Simulation summary

RuOCl2F in #136 | r2SCAN meta-GGA | D_calc: 3.32 g/cm^3 | signed distance to the hull of all other phases (positive above): 15 meV/atom | atomization energy per atom: 3.59 eV per atom
MgCrB4 in #191, spin polarization neglected | r2SCAN meta-GGA | D_calc: 3.92 g/cm^3 | atomization energy per atom: 5.20 eV per atom | DOS(E_F): 0.30 per eV per atom
Ti3C2 in #12 | r2SCAN meta-GGA | D_calc: 4.59 g/cm^3 | atomization energy per atom: 6.76 eV per atom | DOS(E_F): 0.423 per eV per atom
Ba3Lu4O9 in #155 | DFT (PBE) | D_calc: 7.88 g/cm^3 | signed distance to the hull of all other phases (positive above): 9 meV/atom | atomization energy per atom: 6.32 eV per atom
VPO4 in #152 | r²SCAN+U | D_calc: 2.92 g/cm^3 | signed distance to the hull of all other phases (positive above): 110 meV/atom
RbBiF6 in #148 | r²SCAN+rVV10 | D_calc: 5.34 g/cm^3 | signed distance to the hull of all other phases (positive above): -82 meV/atom | atomization energy per atom: 3.53 eV per atom
Li2PdS2 in #12 | r²SCAN+rVV10 | D_calc: 3.65 g/cm^3 | signed distance to the hull of all other phases (positive above): 71 meV/atom | atomization energy per atom: 3.79 eV per atom
quadruple perovskite DyCu3Fe4O12 in Im-3 | r²SCAN+U | D_calc: 6.40 g/cm^3 | signed distance to the hull of all other phases (positive above): 23 meV/atom